Computed values

optB88-vdW predicts that padmaite (PdBiSe) has a unit cell volume (12 atoms) of 288.4 Å³ and a volume per atom of 24.03 Å³.
DFT-LDA gives orthorhombic NiCu₃ (space group Pmmm, no. 47) a volume of the unit cell (Z = 1) of 43.15 Å³ and a volume per atom of 10.79 Å³.
vdW-DF gives α-Sr₂CrO₄ (remark: not the ground state) a volume of the conventional unit cell (14 atoms) of 191.2 Å³.
HSE06 hybrid DFT gives orthorhombic TiNb₂MoN₄ (space group Pmm2, no. 25) a volume of the unit cell (8 atoms) of 79.75 Å³.
HSE06 hybrid DFT gives orthorhombic HfTi₃SiC₂ (space group Cmcm, no. 63) a volume of the conventional unit cell of 370.7 Å³ and a number of formula units Z of 4.
r2SCAN meta-GGA predicts that cubic Ti₉Os₃Rh₄ (space group Pm3̄m, no. 221) has a cell volume of 237.0 Å³ and a number of formula units Z of 1.
MACE-MPA-0 (machine-learned potential) predicts that rhombohedral Al₄PAs₂Sb (space group R3m, no. 160) has a unit-cell volume (hexagonal axes) of 574.7 Å³ and a number of formula units Z of 3.
PBEsol, at 300 K with vibrations, on the crystal relaxed again in that predicts that pyrite-type platinum diarsenide has a unit cell volume of 215.5 Å³ and a number of formula units Z of 4.
r2SCAN meta-GGA gives tetragonal LuAu₂O₄ (space group I4₁/a, no. 88) a volume of the unit cell of 351.4 Å³ and a number of atoms in the cell of 28.
DFT (PBE) gives RbLaAsCl (space group R3m) a unit cell volume (hexagonal axes, 12 atoms) of 415.8 Å³.
rVV10 gives monoclinic H₄SnN₂F₂ (space group C2/m, no. 12) a volume of the unit cell of 172.4 Å³, a number of atoms in the cell of 18 and a volume per atom of 9.577 Å³.
DFT (PBEsol) predicts that cubic Ru₃Si (space group Fm3̄m, no. 225) has a cell volume V of 213.1 Å³, a number of formula units Z of 4 and a volume per atom of 13.32 Å³.